Simulation summary

Calculations on stannite Cu2HgSnS4 with SevenNet-l3i5 (machine-learned potential) yield a volume of the unit cell of 351.0 Å³ and a number of formula units Z of 2.
Calculations on ordered Hf0.25Ti0.75N (Cmmm) with revPBE yield a volume of the unit cell (32 atoms) of 333.5 Å³.
With r²SCAN, we obtain for Ga3Al2BN6 (P3m1) a volume of the unit cell of 122.2 Å³, a number of atoms in the cell of 12 and a volume per atom of 10.18 Å³.
With r²SCAN, we obtain for Co1 Tc1 Zr2 (Fm-3m) a volume of the unit cell (16 atoms) of 273.1 Å³.